Simulation summary

According to DFT-r2SCAN, PtAs (P63/mmc, No. 194) has a V/N of 17.8 Å3/atom.
According to PET-OMat-S (machine-learned potential), half-Heusler TiPtGe (F-43m, No. 216) (-0.8% (001) biaxial strain) has a V/N of 17.8 Å3/atom.
According to r2SCAN+rVV10, Zn23SiSe18S6 (Cm, No. 8) has a V/N of 21.8 Å3/atom.
According to DFT-r2SCAN, wurtz-stannite Cu2CdSiSe4 has a V/N of 22.4 Å3/atom.
At the DFT-r2SCAN level, a random solid solution of BaSrO (Ba fraction 0.754) (Fm-3m, No. 225) shows a V/N of 20.3 Å3/atom.
At the DFT-HSE06 level, In2GaAlN4 (Imm2) (+2% biaxial strain in the (001) plane) shows a V/N of 13.4 Å3/atom.
According to GFN1-xTB (tight binding), InGaP2 (P-4m2, No. 115) (4/4 SL) has a V/N of 24.1 Å3/atom.
According to DFT-r2SCAN, Ti3Rh (Pm-3n, No. 223) has a V/N of 15.7 Å3/atom.
According to DFT-PBEsol, La2Pd2Cu (C2/m) has a V/N of 22.1 Å3/atom.
At the DFT-HSE06 level, V2Co3 (Cmcm, No. 63) shows a V/N of 11.1 Å3/atom.
According to r2SCAN+D3(BJ), Sc3AgGa2 (P4/mmm, No. 123) has a V/N of 18.7 Å3/atom.
According to DFT-r2SCAN, VCuSi2 (P4/nmm, No. 129) has a V/N of 12.5 Å3/atom.
According to DFT-r2SCAN, MnAl2 (Cmmm) has a V/N of 14.3 Å3/atom.
According to DFT-r2SCAN, Zn3O2 (P-4m2, No. 115) has a V/N of 14.0 Å3/atom.
At the DFT-PBEsol level, Ba2CdF6 (P-3m1) shows a V/N of 15.6 Å3/atom.
At the DFT-r2SCAN level, Ca3AgRuO6 (R-3c, No. 167) shows a V/N of 12.7 Å3/atom.